* Hf2PtS6 (space group P-3m1), neutral Hf-on-Pt antisite, 36-atom cell, from the pure elements: r2SCAN+D3(BJ) defect formation energy -3.18 eV
* Zr5C4N (space group Immm), neutral Zr vacancy (site 3 of 3), 30-atom cell, from the pure elements: GGA-PBEsol defect formation energy 8.03 eV
* orthorhombic SrAl2Se2Te2 (space group Cccm), neutral selenium antisite on the tellurium site, 28-atom cell, chemical potentials of the pure elements: DFT-LDA (remark: doubtful: it includes the strain energy of another functional's geometry) defect formation energy -0.63 eV
* trigonal CoAl5 (space group P3m1), neutral aluminum monovacancy (site 2 of 10), Co-rich limit, 48-atom supercell: r²SCAN defect formation energy 1.57 eV
* orthorhombic ZrNiCu (space group Cmcm), neutral nickel monovacancy, at the Ni-rich extreme: r²SCAN defect formation energy 1.78 eV
* tetragonal RuRh2 (space group I4/mmm), neutral rhodium monovacancy, Ru-rich limit, 27-atom supercell: optB86b-vdW (remark: doubtful: it includes the strain energy of another functional's geometry) defect formation energy 2.68 eV
* Ti5Ir3 (space group P63/mcm), neutral H interstitial, 32-atom cell, from the pure elements: BLYP (remark: doubtful: it includes the strain energy of another functional's geometry) defect formation energy -0.58 eV
* cubic MgNi4Cu (space group F-43m), neutral copper monovacancy, at the Cu-rich extreme: r²SCAN (remark: ends as Ni on Cu's site beside a vacancy of Ni) defect formation energy 1.22 eV